First-principles data

crystal & symmetry & functional & result \\
\hline
ZrNiGe half-Heusler & - & DFT-r2SCAN & rigidity modulus 88.2 GPa; elastic modulus 221 GPa; Poisson's coefficient ν 0.25; mass density 7.36 g/cc; bulk modulus (K) 150 GPa; universal anisotropy factor A$_U$ 0.00 \\
CuNpS$_2$ & P2$_1$/c, monoclinic & DFT-r2SCAN & rigidity modulus 43 GPa; elastic modulus 109 GPa \\